DFT results

SevenNet-l3i5+D3(BJ) (machine-learned potential) run on NiAs-type baria (P6_3/mmc) finished: unit cell volume (4 atoms) = 84.00 Å³
WC run on Nb4TlO5F (P4/mmm) finished: volume of the unit cell (Z = 1) = 145.8 Å³
r2SCAN meta-GGA run on PtLi2H2 (Immm) finished: unit-cell volume = 98.70 Å³, number of atoms in the cell = 10, volume per atom = 9.870 Å³
r2SCAN meta-GGA run on Sm2BaO3 (P-3m1) finished: unit cell volume (6 atoms) = 104.7 Å³
r2SCAN+D3 run on Gd3LaO4Br4 (Amm2) finished: unit cell volume (24 atoms) = 494.4 Å³
PBE+D3 run on rock-salt LaP (Fm-3m) finished: cell volume = 214.6 Å³, number of atoms in the cell = 8, volume per atom = 26.82 Å³
SCAN run on CsLu7Se11 (Cmce) finished: volume of the conventional unit cell (152 atoms) = 4280 Å³, volume per atom = 28.16 Å³
r2SCAN meta-GGA run on Hg4CoY5 (P4/mmm) finished: cell volume (Z = 1) = 242.9 Å³
HSE06 hybrid DFT run on B1 beryllium monoxide finished: cell volume V = 46.88 Å³, number of formula units Z = 4
r2SCAN+rVV10 run on GaInS2 (C2/c) finished: unit cell volume = 1572 Å³, number of formula units Z = 16
DFT (PBE) run on L12 TiPd3 finished: cell volume (Z = 1) = 60.44 Å³, volume per atom = 15.11 Å³
LAK run on ZnMg3O4 (P4/mmm) finished: unit cell volume = 76.08 Å³, number of formula units Z = 1
HSE06 hybrid DFT run on TiGeO4 (I-4m2) finished: unit cell volume (Z = 2) = 130.8 Å³
r2SCAN+D3(BJ) run on La2BiO2 (I4/mmm) finished: conventional cell volume = 232.7 Å³, number of atoms in the cell = 10
PET-OMat-S (machine-learned potential) run on Al5NAs2P2 (R3m) finished: unit cell volume (hexagonal axes) = 590.7 Å³, number of atoms in the cell = 30
r2SCAN meta-GGA run on Lu2Cu2In (P4/mbm) finished: cell volume (10 atoms) = 196.8 Å³, volume per atom = 19.68 Å³
DFT (PBE) run on Mo2W (Fmmm) finished: cell volume (12 atoms) = 191.3 Å³
PET-OMat-S (machine-learned potential) run on Fe3YLa2Si6 (C2/m) finished: volume of the unit cell (24 atoms) = 423.5 Å³, volume per atom = 17.64 Å³
DFT (PBE) run on SnMg4O5 (R-3m) finished: unit cell volume (hexagonal axes, 30 atoms) = 326.3 Å³
r2SCAN+rVV10 run on Sn2P2S6 (tin hexathiohypodiphosphate) (R-3) finished: unit-cell volume (hexagonal axes, Z = 3) = 721.8 Å³
r2SCAN meta-GGA run on NiMg4O5 (Fdd2) finished: unit cell volume = 3024 Å³, number of formula units Z = 32
r2SCAN meta-GGA run on cubic titanium(IV) oxide (Fm-3m) finished: unit cell volume = 110.8 Å³, number of atoms in the cell = 12
PBE+D3(BJ) run on PtTiS4 (P2/m) finished: volume of the unit cell (Z = 1) = 109.0 Å³
r2SCAN+rVV10 run on C10H14N8O5 (Pmmn) finished: unit cell volume (74 atoms) = 593.5 Å³